Ba3 I2 O5 Sc2 [I4/mmm] was studied in r2SCAN+rVV10, where its principal EFG component V_zz at the Sc site equals 4.99 ×10²¹ V/m², its (V_xx − V_yy)/V_zz at the Sc site equals 0.00, its magnitude of C_Q(Sc) equals 26.5 MHz, its highest pure quadrupole resonance frequency of scandium equals 5.69 MHz, its principal EFG component V_zz at the I site equals 11.0 ×10²¹ V/m² and its (V_xx − V_yy)/V_zz at the I site equals 0.00. Mg8 Ni2 Pd1 [C2/m] was studied in r²SCAN, where its principal EFG component V_zz at the Ni site equals -0.61 ×10²¹ V/m², its (V_xx − V_yy)/V_zz at the Ni site equals 0.76, its magnitude of C_Q(Ni) equals 2.41 MHz, its highest pure quadrupole resonance frequency of nickel equals 1.31 MHz, its principal EFG component V_zz at the Pd site equals 1.94 ×10²¹ V/m² and its (V_xx − V_yy)/V_zz at the Pd site equals 0.83. Fe1 Se2 Y6 [P-62m] was studied in r²SCAN, where its principal EFG component V_zz at the Fe site equals -1.21 ×10²¹ V/m², its (V_xx − V_yy)/V_zz at the Fe site equals 0.00, its principal EFG component V_zz at the Se site equals -3.56 ×10²¹ V/m² and its (V_xx − V_yy)/V_zz at the Se site equals 0.00. Within r²SCAN, Cu1 Fe2 Rh3 [P4/mmm] is found to have a principal EFG component V_zz at the Fe site of 1.33 ×10²¹ V/m², a (V_xx − V_yy)/V_zz at the Fe site of 0.00, a principal EFG component V_zz at the Cu site of 1.49 ×10²¹ V/m², a (V_xx − V_yy)/V_zz at the Cu site of 0.00, a magnitude of C_Q(Cu) of 7.90 MHz and a highest pure quadrupole resonance frequency of copper of 3.95 MHz. Cs1 O8 Re2 Tl1 [P-3m1] was studied in r2SCAN+rVV10, where its principal EFG component V_zz at the Cs site equals -12.1 ×10²¹ V/m², its (V_xx − V_yy)/V_zz at the Cs site equals 0.00, its magnitude of C_Q(Cs) equals 1.00 MHz, its highest pure quadrupole resonance frequency of cesium equals 0.215 MHz, its principal EFG component V_zz at the Tl site equals -8.28 ×10²¹ V/m² and its (V_xx − V_yy)/V_zz at the Tl site equals 0.00. Within r²SCAN, Ca1 Ge2 Zn4 [P2/m] is found to have a principal EFG component V_zz at the Ca site of 0.91 ×10²¹ V/m², a (V_xx − V_yy)/V_zz at the Ca site of 0.06, a magnitude of C_Q(Ca) of 0.895 MHz, a highest pure quadrupole resonance frequency of calcium of 0.192 MHz, a principal EFG component V_zz at the Ge site of 9.66 ×10²¹ V/m² and a (V_xx − V_yy)/V_zz at the Ge site of 0.07. Within r²SCAN, B2 C1 Ho1 Rh2 [I4/mmm] is found to have a principal EFG component V_zz at the Rh site of 12.7 ×10²¹ V/m², a (V_xx − V_yy)/V_zz at the Rh site of 0.00, a principal EFG component V_zz at the B site of -1.48 ×10²¹ V/m², a (V_xx − V_yy)/V_zz at the B site of 0.00, a magnitude of C_Q(B) of 1.45 MHz and a highest pure quadrupole resonance frequency of boron of 0.727 MHz. As1 La2 P1 Pd6 [Pmmn] was studied in r²SCAN, where its principal EFG component V_zz at the La site equals 3.32 ×10²¹ V/m², its (V_xx − V_yy)/V_zz at the La site equals 0.38, its magnitude of C_Q(La) equals 16.6 MHz, its highest pure quadrupole resonance frequency of lanthanum equals 3.49 MHz, its principal EFG component V_zz at the As site equals 4.18 ×10²¹ V/m² and its (V_xx − V_yy)/V_zz at the As site equals 0.97. Ca6As2PN [P21/c] was studied in r2SCAN+rVV10, where its principal EFG component V_zz at the N site equals 1.01 ×10²¹ V/m², its (V_xx − V_yy)/V_zz at the N site equals 0.96, its magnitude of C_Q(N) equals 0.500 MHz and its highest pure quadrupole resonance frequency of nitrogen equals 0.495 MHz. V2O2IBr [Pmm2] was studied in r2SCAN+U+rVV10, where its principal EFG component V_zz at the I site equals -20.8 ×10²¹ V/m², its (V_xx − V_yy)/V_zz at the I site equals 0.41, its magnitude of C_Q(I) equals 347 MHz, its highest pure quadrupole resonance frequency of iodine equals 101 MHz, its principal EFG component V_zz at the Br site equals -13.6 ×10²¹ V/m² and its (V_xx − V_yy)/V_zz at the Br site equals 0.12. Within r²SCAN, Ge7 P12 Sr1 [R-3] is found to have a principal EFG component V_zz at the Sr site of -2.74 ×10²¹ V/m², a (V_xx − V_yy)/V_zz at the Sr site of 0.00, a magnitude of C_Q(Sr) of 20.2 MHz and a highest pure quadrupole resonance frequency of strontium of 3.37 MHz. ScAgAs2 [P4/nmm] was studied in r²SCAN, where its principal EFG component V_zz at the Sc site equals 1.67 ×10²¹ V/m², its (V_xx − V_yy)/V_zz at the Sc site equals 0.00, its magnitude of C_Q(Sc) equals 8.90 MHz, its highest pure quadrupole resonance frequency of scandium equals 1.91 MHz, its principal EFG component V_zz at the Ag site equals 1.59 ×10²¹ V/m² and its (V_xx − V_yy)/V_zz at the Ag site equals 0.00.